Computed values

| Compound | Symmetry | Theory | Remark | Total moment μ$_{tot}$ [μB per formula unit] |
|---|---|---|---|---|
| Na$_3$TaTe$_4$ | P-42$_1$c | PBE | - | 0.00 |
| U2N2Te | P-3m1 | r²SCAN | other calculations of this phase find no net moment | 4.0 |